Simulation summary

Calculations on GaAl2N3 (space group Imm2, orthorhombic) (at a pressure of 3 GPa) with DFT-r2SCAN yield a largest N–ligand distance in the first coordination shell of 1.952 Å and a relative volume change of -1.406 %.
With DFT-r2SCAN, we obtain for TiVCr2N4 (space group Pmmm, orthorhombic) (at a pressure of 6 GPa) a largest N–ligand distance in the first coordination shell of 2.094 Å and a relative volume change of -2.164 %.